DFT results

[r²SCAN] GaIr₂YSi (P4/nmm): ⟨ε2^inter⟩ (800–2500 nm) = 23
[the study of doping limits (r²SCAN+rVV10, against HSE06's band edges)] BeCd₃Se₄ (I4̄2m): n-type Fermi-level limit below EC = -0.38 eV, E_pin(p-type) − E_VBM = -0.27 eV
[HSE06] Ir₃Re (P6₃/mmc) (remark: doubtful): average DOS within approximately ±0.2 eV of the Fermi level = 0.789 states/eV per atom
[r²SCAN+rVV10] SnSrSe₃ (Pnma) (remark: without LO-TO splitting): top zone-centre optical mode = 227 cm⁻¹
[r²SCAN] Ni₁₂Sc₂Si₇ (P3̄): optical reflectivity R at 450 nm = 44 %, optical reflectivity R at 550 nm = 51 %, optical reflectivity R at 633 nm = 52 %, optical reflectivity R at 650 nm = 52 %
[r²SCAN] YSi on Si(110): interfacial energy σ = 0.91 J m⁻²
[r²SCAN] Sn₃Ni₁₂Ta (P4/mmm): imaginary dielectric function ε2 (interband only) at 3 eV = 14, imaginary dielectric function ε2 (interband only) at 5 eV = 9.0
[r²SCAN+rVV10] C₁₂H₁₁Br₂NO₄ (P1̄): carbon 2p occupation number per atom = 2.6, mean energy of the filled carbon 2p states measured from the valence band edge = -4.90 eV, hydrogen 1s occupation number per atom = 0.7, mean energy of the filled hydrogen 1s states measured from the valence band edge = -4.78 eV, oxygen 2p occupation number per atom = 4.5, mean energy of the filled oxygen 2p states measured from the valence band edge = -3.27 eV
[r²SCAN+rVV10] C6H5Ag2BrO5S (P21/c): exfoliation energy = 22.4 meV Å⁻², E_exf per atom = 28 meV atom⁻¹, rigid-layer exfoliation energy = 27.3 meV Å⁻², ionisation energy I of the free-standing layer = 5.29 eV
[r²SCAN shifted to the HSE06 gap] lanthanum fluoride (LaF₃) (P6₃/mmc): ordinary refractive index at 589 nm = 1.59, refractive index at 589 nm for light polarized along c = 1.60; vs lab value: LaF3 (P-3c1): refractive index 1.6 (single crystal, at 1064 nm, in the basal plane), refractive index 1.6487 (at 253.65 nm, along c)
[r²SCAN] AgSO3F (P21): C46 = -0.3 GPa
[GGA-PBEsol] ordered Mg₀.₂₅Zn₀.₇₅S₀.₇₅Te₀.₂₅ (P3m1), +2.25% shear strain between [0001] and [1-100]: effective mass of electrons = 0.16 m_e
[r²SCAN with HSE06 band edges] Ba3Nb2O2(PO4)4 (P-1), K on Ba's site, site 2i at 0.51 0.77 0.41, in the growth that favours it most (remark: further charges may be stable): formation energy ΔEf with the Fermi level at the center of the bandgap = 0.36 eV
[r²SCAN+rVV10 shifted to the HSE06 gap] C₉H₇N₃ (P1̄): calculated optical absorption onset relative to Eg = 0.25 eV, direct absorption onset at α = 10 μm⁻¹ = 2.91 eV, direct-transition absorption coefficient α(589 nm) = 0.00 per μm, ideal solar cell efficiency η (thickness L = 0.5 μm, direct absorption) = 5.5 %
[HSE06+SOC] SrCaTeSe (R3m), holes: Seebeck coefficient at 300 K and a carrier concentration of 1e+18 cm⁻³ = 389 μV K⁻¹, Seebeck coefficient at 300 K and a carrier concentration of 1e+19 cm⁻³ = 202 μV K⁻¹, Seebeck coefficient at 300 K and a carrier concentration of 1e+20 cm⁻³ = 76 μV K⁻¹, Seebeck coefficient at 300 K and a carrier concentration of 1e+21 cm⁻³ = 30 μV K⁻¹
[PET-OMAD-S (machine-learned potential)] Cd4SnS5 (I4/mmm): volume = 20.4 A^3/atom
[r²SCAN] Li2Cd3SiTe6 (P1), (111) surface: surface energy = 0.23 J m⁻²
[r²SCAN+rVV10] BiSn3Se6 (P21/m): ⟨q_Bader⟩(Bi) = 1.04 e, ⟨q_Bader⟩(Sn) = 1.14 e, ⟨q_Bader⟩(Se) = -0.74 e
[r²SCAN] Sc2HfN2 (R-3m), (10-11) surface, ending in half a plane of Hf over Sc: tensile surface stress τ averaged over in-plane directions = 0.8 N/m
[r²SCAN+U+rVV10] V₈MgCs₂Si₁₆O₄₆ (P1) (remark: the magnetic order is undecided): total magnetic moment per atom = 0.00 μ_B/atom
[r²SCAN] Cu2ZnGaS4 (I-42m): plasma frequency = 2.71 eV, root-mean-square Fermi velocity = 2.77 ×10⁵ m/s, ρ0λ product = 21.1 ×10⁻¹⁶ Ω m², plasma frequency along the direction where it is lowest = 2.48 eV, highest plasma frequency ωp in any direction = 2.83 eV, resistivity–mean free path product along the best axis = 19.6 ×10⁻¹⁶ Ω m²
[LDA] krypton (Kr) (Im3̄m) (remark: doubtful: it includes the strain energy of another functional's geometry): total energy relative to the hexagonal close-packed (A3) phase = 0.53 meV atom⁻¹
[LDA] WTa3Te8 (P-6m2): average DOS within approximately ±0.4 eV of the Fermi level = 0.599 states/eV per atom
[r²SCAN] AuLa₃Ge (P1̄): average atomic basin volume of lanthanum from Bader analysis = 28.5 Å3, average atomic basin volume of gold from Bader analysis = 32.9 Å3, average atomic basin volume of germanium from Bader analysis = 31.8 Å3
[r²SCAN] Sc2NiSi2 (C2/m), (001) surface: surface energy = 1.56 J m⁻²
[r²SCAN] Ru₂HfY (Fm3̄m): plasma frequency = 6.04 eV, root-mean-square Fermi velocity = 7.84 ×10⁵ m/s, ρ0λ product = 10.9 ×10⁻¹⁶ Ω m²
[r²SCAN] La3Pa2UN6 (C2/m): calculated band gap with SOC = 0.00 eV
[r²SCAN+rVV10] amorphous 57.1TiO₂–14.9Ta₂O₅–23.8GeO₂–4.2Nb₂O₅ (mol%) (remark: a learned potential made the glass): Cahill-Pohl minimum thermal conductivity at 300 K = 0.93 W/m-K, Cahill–Pohl κ_min(T → ∞) = 1.0 W/m-K, vL = 4.80 km s⁻¹, shear wave velocity = 2.66 km s⁻¹
[HSE06] a-Hf₁₂.₅Al₂₅O₆₂.₅, substitutional Ru impurity at the Al site, mean over sites (remark: this method failed its lab check; a learned potential made the glass): E(+2/+3) - E_VBM = 0.37 eV, E_CBM - E(+2/+3) = 5.36 eV, E(+1/+2) - E_VBM = 1.34 eV, E_CBM - E(+1/+2) = 4.39 eV, E(0/+1) - E_VBM = 2.49 eV, E_CBM - E(0/+1) = 3.24 eV
[HSE06+D3] ordered GeTe₀.₅Se₀.₅ (R3m): calculated direct band gap = 0.96 eV, calculated band gap with SOC = 0.60 eV, ρ_calc = 5.88 g/cm³, formation energy ΔEcp relative to the most competing phases = 31 meV atom⁻¹
[r²SCAN] PtRh₅Ta₆ (Immm): calculated band gap with SOC = 0.00 eV
[r²SCAN] Sn₂Pt₆Ni₂Fe₃ (I4̄3m): total magnetic moment per atom = 0.88 μ_B/atom